Simulation summary

Zr2CrPd [P4/mmm]; r2SCAN meta-GGA; bulk resistivity times mean free path along the axis where the product is largest: 11.2 ×10⁻¹⁶ Ω m²; spin polarization of the current: 11 %